First-principles data

formula & symmetry & theory & mean bond length between the Ti site and its 14 nearest neighbours [Å] \\
\hline
TiAg2In & P2/m & DFT (PBEsol) & 3.019 \\